Computed values

| crystal | space group | theory | result |
|---|---|---|---|
| Nb$_{2}$Sn$_{3}$Ge | #43 | PET-MAD-S 1.6 (machine-learned potential) | volume of the conventional unit cell 1024 Å³; number of formula units Z 8 |
| ZrSSe | R3m | PET-OMat-S (machine-learned potential) | volume of the conventional unit cell (hexagonal axes, Z = 12) 910.3 Å³ |
| Sn$_{2}$H$_{3}$Br | #63 | LDA | volume of the conventional unit cell 411.3 Å³; number of atoms in the cell 24 |
| CoAuAl6 | P-6m2 | PBE | volume of the conventional unit cell 127.7 Å³; number of formula units Z 1 |
| SrPdGe$_{3}$ | #42 | HSE06 | volume of the conventional unit cell 412.7 Å³; number of formula units Z 4 |
| La$_{3}$N$_{2}$ | #166 | vdW-DF3-opt1 | volume of the conventional unit cell (hexagonal axes, Z = 3) 335.9 Å³ |
| LuLaO$_{2}$ | #166 | r²SCAN | volume of the conventional unit cell (hexagonal axes, Z = 3) 180.5 Å³ |
| BNi3Zn | P63/mmc | r²SCAN | volume of the conventional unit cell 103.1 Å³; number of atoms in the cell 10; volume per atom 10.31 Å³ |
| Al$_{4}$SeS$_{3}$ | #187 | PBE+D3(BJ) | volume of the conventional unit cell 355.3 Å³; number of atoms in the cell 16 |
| AlGa$_{2}$PO$_{7}$ | #8 | PBEsol | volume of the conventional unit cell (22 atoms) 237.5 Å³ |
| YNiGe$_{2}$ | #71 | r²SCAN | volume of the conventional unit cell 559.7 Å³; number of formula units Z 8 |
| AlGaSSe$_{2}$ | #8 | HSE06+D3(BJ) | volume of the conventional unit cell (Z = 2) 209.4 Å³ |
| MnCo | R-3m | MACE-MPA-0 (machine-learned potential) | volume of the conventional unit cell (hexagonal axes) 64.36 Å³; number of formula units Z 3 |
| In$_{7}$GaP$_{8}$ | #216 | r²SCAN+rVV10 | volume of the conventional unit cell 1586 Å³; number of formula units Z 4 |
| Ga$_{2}$S$_{3}$ | #167 | SevenNet-l3i5 (machine-learned potential) | volume of the conventional unit cell (hexagonal axes, Z = 6) 564.3 Å³ |
| Si2GeO6 | Cm | r²SCAN | volume of the conventional unit cell 156.2 Å³; number of formula units Z 2 |
| CuPt-ordered In$_{2}$AsSb | - | PBE+rVV10L | volume of the conventional unit cell (hexagonal axes, 12 atoms) 389.5 Å³ |
| Zn$_{6}$S$_{3}$Se$_{2}$Te | #156 | PBEsol | volume of the conventional unit cell 259.6 Å³; number of formula units Z 1 |
| TaNiTe$_{5}$ | #63 | rVV10 | volume of the conventional unit cell 777.3 Å³; number of formula units Z 4; volume per atom 27.76 Å³ |
| Ag2PbCl4 | C2/m | PET-MAD-S 1.6 (machine-learned potential) | volume of the conventional unit cell 388.2 Å³; number of formula units Z 2 |
| ZrTiIr | Imma | PET-OMat-S (machine-learned potential) | volume of the conventional unit cell 211.4 Å³; number of formula units Z 4 |
| CdAt$_{2}$ | #164 | r²SCAN+rVV10 | volume of the conventional unit cell (Z = 1) 115.8 Å³; volume per atom 38.59 Å³ |
| Th$_{6}$C | #12 | r²SCAN | volume of the conventional unit cell (Z = 2) 409.9 Å³; volume per atom 29.28 Å³ |
| LiNbO3-type ZnSnO3 | R3c | PET-OMAD-S (machine-learned potential) | volume of the conventional unit cell (hexagonal axes) 338.5 Å³; number of atoms in the cell 30 |
| LaNi$_{2}$PO | #63 | optPBE-vdW | volume of the conventional unit cell (20 atoms) 283.4 Å³ |
| Ta$_{3}$AgAu$_{2}$Zn$_{6}$ | #65 | LDA | volume of the conventional unit cell 357.4 Å³; number of atoms in the cell 24 |
| YAlO$_{3}$ | #167 | rMS-RPBEl | volume of the conventional unit cell (hexagonal axes) 311.0 Å³; number of atoms in the cell 30 |
| Ag5BiSe4 | Immm | r²SCAN | volume of the conventional unit cell (Z = 2) 483.4 Å³; volume per atom 24.17 Å³ |
| HfP | #194 | PET-MAD-S 1.6 (machine-learned potential) | volume of the conventional unit cell 72.48 Å³; number of atoms in the cell 4; volume per atom 18.12 Å³ |
| AgAuSSe | #160 | PET-OMat-S (machine-learned potential) | volume of the conventional unit cell (hexagonal axes, 12 atoms) 295.8 Å³ |
| CaSnF$_{4}$ | #4 | PBE | volume of the conventional unit cell 215.6 Å³; number of atoms in the cell 12 |
| Ta$_{3}$CN$_{2}$ | #189 | TM | volume of the conventional unit cell 65.73 Å³; number of atoms in the cell 6 |